Calculated properties

- YHfPd4Al2 in P-6m2: r2SCAN room-temperature resistivity 21 μΩ-cm
- filled skutterudite CeFe4P12 in Im-3, at 600 kelvin: r2SCAN lattice thermal conductivity κ_pure of isotopically pure material 9.8 W m⁻¹ K⁻¹, CV/V 2.86 MJ/(m³ K), anharmonic phonon line width in % of frequency (heat-capacity-weighted average) 0.69, cubic-to-harmonic force ratio in percent at classical thermal displacements 17
- NiPtGe2 in P2_1/m: r2SCAN ħω_p 4.57 eV, root-mean-square Fermi velocity 5.61 ×10⁵ m/s, ρ·λ 14.4 ×10⁻¹⁶ Ω m², smallest principal plasma frequency 4.13 eV, largest principal plasma frequency 5.18 eV, ρλ along the most favorable axis 11.8 ×10⁻¹⁶ Ω m²
- BeHg2ZnS4 in P3m1: CAM-B3LYP calculated energy band gap 4.0 eV
- Sn2WO5 in P2_1/c, electrons: HSE06 600 K Seebeck coefficient when doped to 1e+18 carriers per cubic centimeter -663 μV K⁻¹, 600 K Seebeck coefficient when doped to 1e+19 carriers per cubic centimeter -465 μV K⁻¹, 600 K Seebeck coefficient when doped to 1e+20 carriers per cubic centimeter -268 μV K⁻¹, 600 K Seebeck coefficient when doped to 1e+21 carriers per cubic centimeter -85 μV K⁻¹
- Zr2Ni9Ga in P4/mmm: r2SCAN density of electronic states at εF 0.40 per eV per atom
- R-Nb2O5 in C2/m, fluorine replacing oxygen, 4i position, fractional coordinates 0.15, 0, 0.51: HSE06 (remark: further charges may be stable) emission bandwidth at 300 K for hole capture by a center of charge 0 0.48 eV
- 1T-ZrS2 in P-3m1, lattice parameters and atomic positions from r2SCAN+rVV10: r2SCAN+rVV10 with independent particles and G0W0's gap electronic contribution to the dielectric constant 7.78; vs experimental value: electronic permittivity 9.23 (CdI2 type, in the basal plane, 298 K, infrared reflectance)
- Sn2TaNbSe4 in P-6m2: r2SCAN 4d-projected electron count per Nb site in the occupied bands 4.3, occupied Nb 4d band center relative to the Fermi level -2.72 eV, 4p-projected electron count per Se site in the occupied bands 4.4, occupied Se 4p band center relative to the Fermi level -3.68 eV
- Hf2MoO6 in P-1: r2SCAN+U (remark: without scattering by spins) r2SCAN+U phonon thermal conductivity in the a direction at 300 K from Boltzmann transport theory 25.12 W m⁻¹ K⁻¹, lattice contribution to the thermal conductivity along b at 300 K (Peierls–Boltzmann equation, r2SCAN with a Hubbard U correction) 15.60 W m⁻¹ K⁻¹, phonon thermal conductivity in the c direction at 300 K from the BTE with r2SCAN+U force constants 18.23 W m⁻¹ K⁻¹, lattice thermal conductivity along the most conductive direction at 300 K (BTE, r2SCAN+U) 25.14 W m⁻¹ K⁻¹, κl,avg (300 K, isotopically pure, BTE, r²SCAN+U) 19.62 W m⁻¹ K⁻¹
- InOBr in Pmmn, at 600 kelvin: r2SCAN+rVV10 phononic part of the thermal conductivity 2.2 W m⁻¹ K⁻¹, lattice thermal conductivity κ_pure of isotopically pure material 2.2 W m⁻¹ K⁻¹, phonon thermal conductivity κph in grains of size 100 nm 1.8 W m⁻¹ K⁻¹, lattice thermal diffusivity αL 1.2 mm²/s, CV/V 1.88 MJ/(m³ K), anharmonic phonon line width in % of frequency (heat-capacity-weighted average) 6.4
- La3Pd4Zn7 in Immm: r2SCAN, from the optical spectrum Drude plasma frequency 3.24 eV